| formula | space group | theory | bulk resistivity times mean free path along the axis where the product is largest [×10⁻¹⁶ Ω m²] |
|---|---|---|---|
| VNb3Ta4 | P4/mmm | r2SCAN | 12.7 |
| NiCuAu | C2/m | r2SCAN | 13.4 |
| PdTi3O | Cmcm | r2SCAN | 23.9 |
| HfZn12 | I4/mmm | r2SCAN | 17.9 |
| V7Os | I4/mmm | r2SCAN | 13.2 |
| Sc6SnAs3P2 | C2/m | r2SCAN | 57.7 |
| SrMg4ZnIn2 | R-3m | r2SCAN | 38.1 |
| LaTi4N6 | Cmcm | r2SCAN | 76.7 |